We ran r2SCAN+rVV10 with HSE06 band edges on a P atom occupying a Se lattice site (P_Se) in rhombohedral Ge1 In1 Se1 (space group R-3m, No. 166) (under the most favorable growth conditions for the defect) and found that its energy of formation for net charge 0 with the electron chemical potential at the VBM is 1.14 eV and its energy of formation for net charge -1 with the electron chemical potential at the VBM is 1.16 eV.
When Zr on Hf's site in Hf3ZrO8 (space group P1) (site 1a at 0 0 0, in the growth that favours it most) is calculated with r2SCAN with HSE06 band edges (remark: further charges may be stable), the energy of formation for net charge 0 with the electron chemical potential at the VBM is 0.17 eV, the energy of formation for net charge -1 with the electron chemical potential at the VBM is 6.00 eV and the energy of formation for net charge -2 with the electron chemical potential at the VBM is 12.00 eV.
When a Sb-site vacancy (V_Sb) in bytízite (Cu3SbSe3) (under the most favorable growth conditions for the defect) is calculated with r2SCAN with HSE06 band edges, the energy of formation for net charge +1 with the electron chemical potential at the VBM is 1.75 eV and the energy of formation for net charge -3 with the electron chemical potential at the VBM is 3.25 eV.
When a Sb atom occupying a Sn lattice site (Sb_Sn) in orthorhombic Mg1 O3 Sn2 (space group Pnma, No. 62) (growth environment most conducive to this defect, lattice site 4c (0.36, 0.25, 0.83)) is calculated with r2SCAN with HSE06 band edges, the energy of formation for net charge -1 with the electron chemical potential at the VBM is 2.67 eV, the energy of formation for net charge -2 with the electron chemical potential at the VBM is 4.23 eV and the energy of formation for net charge -3 with the electron chemical potential at the VBM is 5.43 eV.
We ran r2SCAN with HSE06 band edges on a S-site vacancy (V_S) in orthorhombic lanthanum disulphide (growth environment most conducive to this defect, lattice site 4c (0.39, 0.25, 0.14)) and found that its energy of formation for net charge +2 with the electron chemical potential at the VBM is 0.07 eV, its energy of formation for net charge +1 with the electron chemical potential at the VBM is 0.58 eV and its energy of formation for net charge 0 with the electron chemical potential at the VBM is 0.74 eV.
We ran r2SCAN+rVV10 with HSE06 band edges on a Sn-site vacancy (V_Sn) in orthorhombic Ag2 Se3 Sn1 (space group Imm2, No. 44) (under the most favorable growth conditions for the defect) and found that its energy of formation for net charge +2 with the electron chemical potential at the VBM is 2.47 eV, its energy of formation for net charge 0 with the electron chemical potential at the VBM is 1.47 eV, its energy of formation for net charge -1 with the electron chemical potential at the VBM is 2.00 eV and its energy of formation for net charge -2 with the electron chemical potential at the VBM is 2.50 eV.
When In on Ag's site in Ag2InAlSe4 (space group I-4) (site 2a at 0 0 0, in the growth that favours it most) is calculated with r2SCAN+rVV10 with HSE06 band edges, the energy of formation for net charge +2 with the electron chemical potential at the VBM is -0.94 eV and the energy of formation for net charge 0 with the electron chemical potential at the VBM is 1.65 eV.
When a Mg atom occupying an In lattice site (Mg_In) in monoclinic Ba1 In2 O4 (space group P21/m, No. 11) (Wyckoff position 2e (0.84, 0.25, 0.89), at the chemical potential limit most favorable to the defect) is calculated with r2SCAN with HSE06 band edges, the energy of formation for net charge +1 with the electron chemical potential at the VBM is 1.40 eV and the energy of formation for net charge -1 with the electron chemical potential at the VBM is 2.39 eV.